{"compound": "MgZrRh₄Zn₂", "space_group": "P4/mmm, no. 123", "method": "r²SCAN", "resistivity × MFP, worst axis [×10⁻¹⁶ Ω m²]": 13.9}
{"compound": "Ca₂RhIrSi₂", "space_group": "Ibam, no. 72", "method": "r²SCAN", "resistivity × MFP, worst axis [×10⁻¹⁶ Ω m²]": 24.2}
{"compound": "W2MoAl", "space_group": "Ama2", "method": "r²SCAN", "resistivity × MFP, worst axis [×10⁻¹⁶ Ω m²]": 14.5}
{"compound": "CeRhGe", "space_group": "Pnma, no. 62", "method": "r²SCAN", "resistivity × MFP, worst axis [×10⁻¹⁶ Ω m²]": 145}
{"compound": "Y₂Pt₂Zn₁₅", "space_group": "R-3m, no. 166", "method": "r²SCAN", "resistivity × MFP, worst axis [×10⁻¹⁶ Ω m²]": 19.2}
{"compound": "V2Ni6Pt", "space_group": "C2/m", "method": "r²SCAN", "resistivity × MFP, worst axis [×10⁻¹⁶ Ω m²]": 20.0}
{"compound": "MgZrTi", "space_group": "Cmcm", "method": "r²SCAN", "resistivity × MFP, worst axis [×10⁻¹⁶ Ω m²]": 59.4}
{"compound": "Hf₂RuGa₃", "space_group": "P6₃/mmc, no. 194", "method": "r²SCAN", "resistivity × MFP, worst axis [×10⁻¹⁶ Ω m²]": 28.3, "degree of transport spin polarisation [%]": 20}
{"compound": "La₃PdN", "space_group": "P2/m, no. 10", "method": "r2SCAN+rVV10", "resistivity × MFP, worst axis [×10⁻¹⁶ Ω m²]": 70.8, "degree of transport spin polarisation [%]": 4}
{"compound": "Hf3Mo2Ag", "space_group": "P4/mmm", "method": "r²SCAN", "resistivity × MFP, worst axis [×10⁻¹⁶ Ω m²]": 16.9}
{"compound": "Hf2Ti4Ga3C3", "space_group": "C2/c", "method": "r²SCAN", "resistivity × MFP, worst axis [×10⁻¹⁶ Ω m²]": 69.8}
{"compound": "YScCr2Si2C", "space_group": "Cm", "method": "r²SCAN", "resistivity × MFP, worst axis [×10⁻¹⁶ Ω m²]": 81.8}